Computed values

At the rVV10 level, C6HI2N3O6 (C2) (at 1.5 GPa) (remark: doubtful) shows a hole mass (harmonic mean over directions) of 4.514 m_e.

According to r2SCAN meta-GGA, MnFe2Al3 (Pmmm) has a cohesive energy of 4.14 eV/atom and a density of 5.21 g/cm³.

At the r2SCAN50 level, a neutral N vacancy (site 2 of 3) in Ca2MnWN4 (Pmn21) (32-atom cell) (remark: doubtful) shows a calculated widest gap near the Fermi level of 2.671 eV.

At the r2SCAN meta-GGA level, MgHgZnS3 (Cm) shows a lowest optical phonon at the zone centre (negative if imaginary) of 41.59 cm⁻¹.

According to r2SCAN meta-GGA, Zn2GaAl (C2/m) (under 12 GPa) has a lowest optical phonon at the zone centre (negative if imaginary) of 92.54 cm⁻¹.

According to DFT (PBEsol), a (11-20) slab of TlCdSbCl6 (P312) (film thickness 3.4 Å) has a surface energy of 0.2 J/m².

At the SOGGA level, Ba2SrAs2 (P-3m1) shows a volume of 35 Å³ per atom.

At the r2SCAN+rVV10 level, K3AuSe2 (R-3c) shows a rms displacement along one axis at 0 K (K) of 0.067 Å, a rms displacement along one axis at 0 K (Au) of 0.042 Å and a rms displacement along one axis at 0 K (Se) of 0.051 Å.

According to r2SCAN+rVV10, C11H12O5S (P-1) has an elastic constant (C44) of 9.6 GPa, an elastic constant (C55) of 6.5 GPa, an elastic constant (C66) of 5.4 GPa, an elastic constant (C14) of -0.3 GPa, an elastic constant (C15) of -3.5 GPa and an elastic constant (C16) of -1.2 GPa.

According to r2SCAN meta-GGA, Y3Si6N11 (P4bm) has a formation energy of -1.5 eV per atom.

According to r2SCAN + SOC, C10H12O4N2 (P-1) has a valence spin splitting of 0.00 meV, a valence spin splitting coefficient α of 0.00 eV Å, a conduction spin splitting of 0.00 meV and a conduction spin splitting coefficient α of 0.00 eV Å.

According to r2SCAN meta-GGA, AgZn2F6 (P42/mnm) (remark: has imaginary modes) has a most imaginary phonon frequency of -87 cm-1 and a highest phonon frequency of 515 cm-1.